DFT results

With SevenNet-0 (machine-learned potential), we obtain for copper aluminum oxide (CuAlO2) (R3m) a volume of the unit cell (hexagonal axes) of 135.7 Å³ and a number of formula units Z of 3.
With r2SCAN meta-GGA, we obtain for CsH6Li2N3 (Cmcm) a volume of the unit cell (48 atoms) of 524.6 Å³.